Calculated properties

r²SCAN gives AlBiTeCl4 (space group I-4, tetragonal) (remark: signs depend on the cell's orientation) a second-harmonic generation coefficient d31 of -1.90 pm/V and a second-harmonic generation coefficient d14 of -0.48 pm/V.

r²SCAN predicts that TiPb15O17 (space group Pmm2, orthorhombic) (remark: signs depend on the cell's orientation) has a second-harmonic generation coefficient d32 of -2.86 pm/V, a second-harmonic generation coefficient d31 of -2.20 pm/V and a second-harmonic generation coefficient d33 of -0.26 pm/V.

r²SCAN gives SbSeS5 (space group P1, triclinic) (remark: signs depend on the cell's orientation) a second-harmonic generation coefficient d12 of -8.44 pm/V, a second-harmonic generation coefficient d33 of 7.98 pm/V, a second-harmonic generation coefficient d16 of 1.84 pm/V and a second-harmonic generation coefficient d31 of -1.00 pm/V.

r²SCAN predicts that ordered Mg0.125Zn0.875O (space group Cm, monoclinic) (remark: signs depend on the cell's orientation) has a second-harmonic generation coefficient d11 of -15.3 pm/V, a second-harmonic generation coefficient d12 of 5.88 pm/V, a second-harmonic generation coefficient d13 of 5.79 pm/V, a second-harmonic generation coefficient d32 of 0.96 pm/V, a second-harmonic generation coefficient d33 of -0.92 pm/V and a second-harmonic generation coefficient d31 of -0.04 pm/V.

r²SCAN gives Sn2Ni2NbSc (space group R3m, rhombohedral) (remark: signs depend on the cell's orientation) a second-harmonic generation coefficient d33 of 290 pm/V, a second-harmonic generation coefficient d31 of -69.0 pm/V and a second-harmonic generation coefficient d22 of 4.02 pm/V.

r²SCAN predicts that Ag2SrSiSe4 (space group I222, orthorhombic) (remark: signs depend on the cell's orientation) has a second-harmonic generation coefficient d14 of -3.72 pm/V.

r²SCAN predicts that SeS (space group C2) (remark: signs depend on the cell's orientation) has a second-harmonic generation coefficient d16 of -24.7 pm/V, a second-harmonic generation coefficient d14 of -23.1 pm/V, a second-harmonic generation coefficient d22 of -7.60 pm/V and a second-harmonic generation coefficient d23 of -6.70 pm/V.

r²SCAN gives ordered CdTe0.75Se0.25 (space group Pmm2, orthorhombic) (remark: signs depend on the cell's orientation) a second-harmonic generation coefficient d32 of -61.3 pm/V, a second-harmonic generation coefficient d31 of 59.2 pm/V and a second-harmonic generation coefficient d33 of 0.17 pm/V.